3R-calcium disilicide was studied in DFT (r2SCAN), where its rms vibrational amplitude of calcium in the c direction at 298 K equals 0.081 Å, its rms vibrational amplitude of calcium in a direction perpendicular to c at 298 K equals 0.095 Å, its rms vibrational amplitude of silicon in the c direction at 298 K equals 0.082 Å and its rms vibrational amplitude of silicon in a direction perpendicular to c at 298 K equals 0.082 Å. ZrSnSi2O8 in I-4 (+3% biaxial strain in the (001) plane) was studied in MS-B86bl, where its theoretical lowest direct band-gap energy E_dir equals 2.887 eV. the silver gold fluoride AgAuF2 in R-3m was studied in hybrid DFT (HSE06), where its theoretical smallest direct gap equals 2.29 eV, its bandgap calculated with spin–orbit coupling (SOC) equals 0.35 eV and its theoretical smallest same-k valence-to-conduction gap with SOC equals 2.08 eV. Within hybrid DFT (HSE06), the thorium vanadium oxide ThVO4 in I41/a is found to have a theoretical smallest direct gap of 2.68 eV, a density of 7.45 g cm⁻³ and a decomposition energy (negative if stable) of 34 meV atom⁻¹. the silver scandium uranium sulfide Ag2Sc2US6 in C2/m was studied in DFT (r2SCAN), where its hole eff. mass (b direction) equals 31 m0, its hole mass 5° off [101] equals 37 m0 and its hole mass 7° off [10−1] equals 48 m0. the strontium silver nickel chloride SrAg2NiCl8 in P2/m was studied in r2SCAN+U+rVV10, where its spin polarization at EF equals 100 %. Li3Cr3GeO8 in R-3m was studied in hybrid DFT (HSE06), where its theoretical smallest direct gap equals 5.05 eV. the Mg-Ga-Sn compound Mg5Ga2Sn in I4/mcm was studied in DFT (r2SCAN), where its formation energy equals -0.14 eV atom⁻¹. Sc2Au3Ag in P4mm was studied in PET-OMat-S (machine-learned potential), where its average volume per atom equals 18.8 Å³ per atom. the Rh-Au-Zn compound RhAu2Zn in P4/mmm was studied in DFT (r2SCAN), where its theoretical VBM–CBM gap equals 0.00 eV. the Ti-Pd-Sn compound TiPd9Sn2 in P4/mmm was studied in DFT (r2SCAN), where its interband ε2 at 0.5 eV equals 37, its interband ε2 at 0.75 eV equals 50, its interband ε2 at 1 eV equals 44, its interband ε2 at 1.25 eV equals 52, its interband ε2 at 1.5 eV equals 50 and its interband ε2 at 2 eV equals 38. Te substituting for I (site 2 of 5) in Y6NiI10 in P-1 (5% Te) was studied in DFT (PBEsol) (remark: doubtful: the moment doesn't fit the electron count, so bands are partly filled on this k-mesh), where its theoretical maximum bandgap in the neighbourhood of the Fermi energy equals 0.286 eV and its theoretical highest occupied to lowest unoccupied eigenvalue gap equals 0.000 eV.